DFT results

Compound; Symmetry; Functional; Result; observed
Mn2O3(OH); Pmc21; r²SCAN+U; "max. atomic-sphere spin moment m_s 3.30 μ_B; average spin splitting in the highest 1 eV of occupied states 0.011 eV; average spin splitting in the lowest 1 eV of unoccupied states 0.013 eV"; -
ZnNi2O3(O2); Pmmn; r²SCAN+U+rVV10; "max. atomic-sphere spin moment m_s 1.38 μ_B; ΔE (lowest non-altermagnetic order minus lowest altermagnetic order) -236 meV per magnetic atom"; -
K2TlFeF6; P21/c; r²SCAN+U; "max. atomic-sphere spin moment m_s 4.09 μ_B; ΔE (lowest non-altermagnetic order minus lowest altermagnetic order) -1.2 meV per magnetic atom"; -
CeCu2Ge2; I4/mmm; r2SCAN; max. atomic-sphere spin moment m_s 0.89 μ_B; ordered moment 0.74 μB (ThCr2Si2 type, for Ce, incommensurate modulated order, neutron powder diffraction)